According to optB88-vdW, orthorhombic SnGaZn2Sr (Imm2, no. 44) has a unit-cell volume (Z = 2) of 233.9 Å³. According to rev-vdW-DF2, trigonal GeGaSbSe (P3m1, no. 156) has a unit-cell volume of 109.0 Å³ and a number of atoms in the cell of 4.